First-principles data

We ran PET-MAD-S 1.6 (machine-learned potential) on Zn₃CdSeTe₃ in Amm2 and found that its unit cell volume is 457.2 Å³ and its number of atoms in the cell is 16.
We ran PBEsol on VTaSi₂ in R3̄m and found that its cell volume V (hexagonal axes) is 185.0 Å³, its number of atoms in the cell is 12 and its volume per atom is 15.41 Å³.